Computed values

## HgCd₃S₃Se [R3m]
DFT (PBEsol) results
directionally averaged hole effective mass (harmonic mean): 0.147 m_0
Voigt–Reuss–Hill shear modulus: 16.55 GPa
polycrystalline Young's modulus (Hill): 45.39 GPa
elastic tensor component C11: 86.17 GPa
elastic tensor component C12: 47.54 GPa

## LiHfPtIn [F-43m]
WC results
directionally averaged hole effective mass (harmonic mean): 0.590 m_0

## Cs₃H₂F [P3̄m1]
TASK results
remark: doubtful
directionally averaged hole effective mass (harmonic mean): 2.144 m_0

## CaBeAsH [P3m1], on the lattice of CaBePH
PBEsol+D3(BJ) results
directionally averaged hole effective mass (harmonic mean): 0.293 m_0

## CaRbCsI₄ [I4mm]
r2SCAN meta-GGA results
directionally averaged hole effective mass (harmonic mean): 1.711 m_0

## MgGeZn₂S₄ [Pmm2]
r2SCAN+rVV10 results
directionally averaged hole effective mass (harmonic mean): 0.746 m_0

## NbRb₃O₄ [I4̄2m]
DFT-LDA results
directionally averaged hole effective mass (harmonic mean): 2.886 m_0
Voigt–Reuss–Hill shear modulus: 8.81 GPa
polycrystalline Young's modulus (Hill): 24.62 GPa
elastic tensor component C11: 50.69 GPa
elastic tensor component C12: 35.05 GPa

## C8H12N4 [P-1], +2.4% uniaxial strain along [001]
rVV10 results
remark: doubtful
directionally averaged hole effective mass (harmonic mean): 7.628 m_0

## NbAlPb₂O₆ [Fm3̄m]
optB88-vdW results
directionally averaged hole effective mass (harmonic mean): 0.440 m_0

## Al₇GaP₂As₆ [Pm], +2% (100) biaxial strain
r2SCAN meta-GGA results
directionally averaged hole effective mass (harmonic mean): 0.279 m_0
E_strained − E_unstrained: 7.871 meV atom⁻¹
direction-averaged in-plane stress σ_ip (positive for tension): 2.798 GPa

## TiSn3O8 [Immm]
DFT (PBEsol) results
directionally averaged hole effective mass (harmonic mean): 1.538 m_0
ΔE_mix vs. P42/mnm SnO₂ and P42/mnm TiO₂: 25.54 meV atom⁻¹

## LiBa2CuO4 [P4/mmm]
r2SCAN meta-GGA results
directionally averaged hole effective mass (harmonic mean): 1.125 m_0

## Na₂KAsS₄ [I4̄2m]
DFT-LDA results
directionally averaged hole effective mass (harmonic mean): 1.423 m_0
elastic tensor component C11: 58.15 GPa
elastic tensor component C12: 20.21 GPa
elastic tensor component C13: 16.66 GPa
elastic tensor component C33: 31.68 GPa
elastic tensor component C44: 9.05 GPa

## Pb3Sn2Se4Te [R3m]
r2SCAN meta-GGA results
directionally averaged hole effective mass (harmonic mean): 0.121 m_0

## Ag₂BeI₂Br₂ [Fmm2]
r2SCAN meta-GGA results
remark: doubtful
directionally averaged hole effective mass (harmonic mean): 1.078 m_0

## Ca2BiSbO6 [R3]
r2SCAN+D4 results
directionally averaged hole effective mass (harmonic mean): 1.768 m_0

## Al₃InB₂N₆ [P3m1], under 10 GPa
DFT (PBEsol) results
directionally averaged hole effective mass (harmonic mean): 0.990 m_0

## AgAl2Te3I [Cm]
DFT-LDA results
remark: doubtful
directionally averaged hole effective mass (harmonic mean): 0.586 m_0

## CdAg₂SiSSe₃ [Cm]
r2SCAN+rVV10 results
remark: doubtful
directionally averaged hole effective mass (harmonic mean): 0.740 m_0

## C₁₀H₁₂N₂O₄ [P1̄]
r2SCAN+D4 results
directionally averaged hole effective mass (harmonic mean): 2.053 m_0

## Se₅S₃ [P1]
rSCAN results
directionally averaged hole effective mass (harmonic mean): 0.833 m_0

## ordered Sn₀.₂₅Si₀.₇₅O₂ [Immm], -2.25% strain along the [100] axis, no transverse cell relaxation
r2SCAN meta-GGA results
directionally averaged hole effective mass (harmonic mean): 1.359 m_0
E_strained − E_unstrained: 10.27 meV atom⁻¹
σ_uniaxial (tensile > 0): -16.20 GPa

## Bi₂PdBaO₆ [R3]
r2SCAN+D3(BJ)-ATM results
directionally averaged hole effective mass (harmonic mean): 1.804 m_0

## MgSiPAs [Cc]
DFT (PBEsol) results
directionally averaged hole effective mass (harmonic mean): 0.282 m_0
Voigt–Reuss–Hill shear modulus: 29.22 GPa
polycrystalline Young's modulus (Hill): 76.74 GPa
Hill-averaged Poisson ratio: 0.313
speed of sound (longitudinal, polycrystalline): 5.992 km/s

## CdAl4P4Se [R3m]
r2SCAN meta-GGA results
directionally averaged hole effective mass (harmonic mean): 0.483 m_0

## chalcopyrite MgSiAs2 [I-42d]
r2SCAN+D4 results
directionally averaged hole effective mass (harmonic mean): 0.268 m_0

## Al₂MgSe₄ [P4̄2m]
MS2 results
remark: doubtful
directionally averaged hole effective mass (harmonic mean): 0.910 m_0

## ZrMgO₃ [P4mm], lattice fixed to that of MgTiO₃
WC results
remark: doubtful
directionally averaged hole effective mass (harmonic mean): 1.362 m_0

## C₆H₁₁AuCl₂S₃ [P2₁2₁2₁], uniaxial strain ε = +2% along [001]
r2SCAN+D3(BJ) results
directionally averaged hole effective mass (harmonic mean): 4.943 m_0
E_strained − E_unstrained: 0.262 meV atom⁻¹
σ_uniaxial (tensile > 0): 0.331 GPa

## LuH₂I [R3̄m]
optPBE-vdW results
directionally averaged hole effective mass (harmonic mean): 0.452 m_0
Voigt–Reuss–Hill shear modulus: 18.95 GPa
polycrystalline Young's modulus (Hill): 48.03 GPa
elastic tensor component C11: 114.9 GPa
elastic tensor component C12: 32.33 GPa

## Ag₃SO₄F [P4̄3m]
r2SCAN meta-GGA results
directionally averaged hole effective mass (harmonic mean): 1.357 m_0

## Pb₃MgS₄ [R3̄m]
DFT (PBEsol) results
remark: doubtful: the gap is so narrow that the bands may be inverted
directionally averaged hole effective mass (harmonic mean): 0.178 m_0